Computed values

At the r²SCAN level, K4LiCuAsSb [#8] shows a unit cell volume (16 atoms) of 502.2 Å³. At the MACE-MPA-0 (machine-learned potential) level, TaVO5 [#31] shows a cell volume (Z = 2) of 187.6 Å³ and a volume per atom of 13.40 Å³. At the r²SCAN level, Co7Ni2 [P-31m] shows a volume of the unit cell of 96.06 Å³ and a number of atoms in the cell of 9. According to DFT-LDA, InAsO4 [#88] has a cell volume of 253.6 Å³ and a number of formula units Z of 4. According to GGA-PBEsol, YAlN2 [#156] has a unit-cell volume (Z = 2) of 112.0 Å³. At the GGA-PBE level, CuPt-ordered InAlP2 shows a unit cell volume (hexagonal axes) of 281.7 Å³ and a number of formula units Z of 3. At the r²SCAN level, WMoPt3 [#12] shows a cell volume V (20 atoms) of 305.8 Å³ and a volume per atom of 15.29 Å³. At the r²SCAN level, TiFeAl2 [#123] shows a volume of the unit cell of 56.60 Å³ and a number of atoms in the cell of 4. According to B3LYP, layered perovskite Sr2Nb2O7 [#36] has a volume of the conventional unit cell of 629.2 Å³ and a number of formula units Z of 4. At the optB86b-vdW level, IrRhCuGa [#216] shows a conventional cell volume of 213.5 Å³ and a number of formula units Z of 4. According to r²SCAN, NaAuIn2 [#63] has a unit-cell volume (Z = 4) of 370.2 Å³. According to B3LYP, SbAs [#160] (remark: it relaxed far from the starting structure) has a unit cell volume (hexagonal axes) of 376.5 Å³, a number of atoms in the cell of 6 and a volume per atom of 62.75 Å³.